{"compound": "Sr(PF6)2", "space_group": "P-4m2", "method": "r2SCAN+rVV10", "distance between the nearest phosphorus and fluorine atoms [angstrom]": 1.55, "distance between the nearest strontium and fluorine atoms [angstrom]": 2.62}
{"compound": "PuCeO5", "space_group": "C2/c", "method": "r2SCAN", "distance between the nearest plutonium and oxygen atoms [angstrom]": 1.86, "distance between the nearest cerium and oxygen atoms [angstrom]": 2.15}
{"compound": "RhAgF4", "space_group": "P2_1/c", "method": "r2SCAN", "distance between the nearest rhodium and fluorine atoms [angstrom]": 1.97, "distance between the nearest silver and fluorine atoms [angstrom]": 2.30}
{"compound": "AlIn2Ag4Ba", "space_group": "R-3m", "method": "r2SCAN", "distance between the nearest silver and aluminum atoms [angstrom]": 2.62, "distance between the nearest silver and indium atoms [angstrom]": 2.72, "distance between the nearest barium and silver atoms [angstrom]": 3.57}
{"compound": "CuSiF6 (cupric hexafluorosilicate)", "space_group": "P-1", "method": "r2SCAN", "distance between the nearest silicon and fluorine atoms [angstrom]": 1.65, "distance between the nearest copper and fluorine atoms [angstrom]": 1.93}
{"compound": "Al2GaPd2NiHf3", "space_group": "Amm2", "method": "r2SCAN", "distance between the nearest nickel and aluminum atoms [angstrom]": 2.45, "distance between the nearest nickel and gallium atoms [angstrom]": 2.48, "distance between the nearest palladium and aluminum atoms [angstrom]": 2.70, "distance between the nearest hafnium and nickel atoms [angstrom]": 2.76, "distance between the nearest hafnium and palladium atoms [angstrom]": 2.77}
{"compound": "ZrRhSr2O6", "space_group": "Fm-3m", "method": "r2SCAN", "distance between the nearest rhodium and oxygen atoms [angstrom]": 1.97, "distance between the nearest zirconium and oxygen atoms [angstrom]": 2.05, "distance between the nearest strontium and oxygen atoms [angstrom]": 2.84}
{"compound": "Sr2ZnRhO6", "space_group": "I4/m", "method": "r2SCAN", "distance between the nearest rhodium and oxygen atoms [angstrom]": 1.92, "distance between the nearest zinc and oxygen atoms [angstrom]": 2.04, "distance between the nearest strontium and oxygen atoms [angstrom]": 2.58}
{"compound": "HfTiMn", "space_group": "Amm2", "method": "r2SCAN", "nearest-neighbour Mn–Mn distance [angstrom]": 2.52, "distance between the nearest titanium and manganese atoms [angstrom]": 2.57, "distance between the nearest hafnium and titanium atoms [angstrom]": 2.99, "distance between the nearest hafnium and manganese atoms [angstrom]": 3.03}
{"compound": "ZnO (zinc(II) oxide)", "space_group": "P6_3mc", "method": "r2SCAN", "distance between the nearest zinc and oxygen atoms [angstrom]": 1.97}
{"compound": "Pu2NiCsS4", "space_group": "Cmcm", "method": "r2SCAN", "distance between the nearest nickel and sulfur atoms [angstrom]": 2.29, "distance between the nearest plutonium and sulfur atoms [angstrom]": 2.73, "distance between the nearest cesium and sulfur atoms [angstrom]": 3.43}
{"compound": "Ba6Te5S", "space_group": "C2/m", "method": "r2SCAN+rVV10", "distance between the nearest barium and sulfur atoms [angstrom]": 3.31, "distance between the nearest barium and tellurium atoms [angstrom]": 3.45}
{"compound": "AlZn2Sr", "space_group": "Pnma", "method": "r2SCAN", "nearest-neighbour Zn–Zn distance [angstrom]": 2.51, "distance between the nearest zinc and aluminum atoms [angstrom]": 2.58, "distance between the nearest strontium and zinc atoms [angstrom]": 3.29}
{"compound": "Sn2GeTe3", "space_group": "P-3m1", "method": "r2SCAN+rVV10", "distance between the nearest germanium and tellurium atoms [angstrom]": 3.01, "distance between the nearest tin and tellurium atoms [angstrom]": 3.14}
{"compound": "GaZnAcCa", "space_group": "F-43m", "method": "r2SCAN", "distance between the nearest actinium and zinc atoms [angstrom]": 3.30, "distance between the nearest calcium and gallium atoms [angstrom]": 3.30, "distance between the nearest calcium and zinc atoms [angstrom]": 3.30}
{"compound": "RhNi3Y2P4", "space_group": "P-4m2", "method": "r2SCAN", "distance between the nearest nickel and phosphorus atoms [angstrom]": 2.25, "distance between the nearest rhodium and phosphorus atoms [angstrom]": 2.37, "distance between the nearest yttrium and phosphorus atoms [angstrom]": 2.97}